Calculated properties

Crystal  Symmetry  Case  Functional  Remark  Result
VP(10-10) [P63/mmc]/SrHg(100) [Pm-3m] interface  -  -  r2SCAN+rVV10  -  W_sep 1.59 J m⁻²; shortest nearest-neighbor distance across the interface 2.64 Å; work function difference (VP minus SrHg) 1.00 eV
CsRbZnF5  Pmmm  -  r2SCAN shifted to the HSE06 gap  -  calculated absorption edge offset above Eg 0.77 eV; threshold energy for direct absorption of 10 per micrometer 2.51 eV; α at 589 nm (direct transitions only) 0.013 per μm; ideal solar cell efficiency for a 0.5 μm thick absorber with direct absorption only 8.9 %
As2CaLa2  P4/mbm, tetragonal  -  r2SCAN+rVV10  -  modulus of elasticity in shear 40.4 GPa; modulus of elasticity in tension 99.6 GPa; ν 0.23; density 5.63 g/cm^3; bulk modulus −V(∂P/∂V) 62.2 GPa; elastic anisotropy index Aᵁ 0.03
Ti3O  P-31c  (0001) surface, ending in half a plane of O over 3 Ti  r²SCAN  -  work function Φ 4.03 eV
Pt2In3  P-3m1  Mn substituting for Pt, 1 in 12  PBEsol  -  electronic density of states near the Fermi level (within about 0.4 eV) 0.322 states/eV per atom; degree of spin polarisation around EF -19.25 %; net spin magnetisation per cell 3.138 μ_B; maximum site-projected spin moment 3.286 μ_B
GaHf4Ru5  P4/mmm, tetragonal  -  r²SCAN  -  density of states at the Fermi level with spin-orbit coupling 0.19 per eV per atom
Ca2O6OsTl3  C2/m, monoclinic  -  r2SCAN shifted to the HSE06 gap  -  calculated absorption edge offset above Eg 0.17 eV; threshold energy for direct absorption of 10 per micrometer 1.59 eV; α at 589 nm (direct transitions only) 10 per μm; ideal solar cell efficiency for a 0.5 μm thick absorber with direct absorption only 26.7 %
Ag2AlAu  P4/mmm, tetragonal  -  MACE-MPA-0 (machine-learned potential)  -  E_f -0.06 eV/atom
K2Li2TiS4  C222  -  HSE06  doubtful  average electron effective mass 1.58 m_e
ZrS3  P21/m  -2.25% uniaxial strain along [001]  PET-OMat-S+D3(BJ) (machine-learned potential)  -  V/N 19.8 Å3/atom
Mg2O3Zn  Cc, monoclinic  -  r2SCAN shifted to the HSE06 gap  -  n(0) 1.73; high-frequency dielectric constant 2.99; real refractive index (589 nm) 1.76; Δn(λ → ∞) 0.002; Δn(589 nm) 0.003; Abbe no. 33
Bi2GeHf6  P-6, hexagonal  -  GAM  doubtful: it relaxed to a cell whose proportions differ from the given one's by over 8%  V/N 22.2 Å3/atom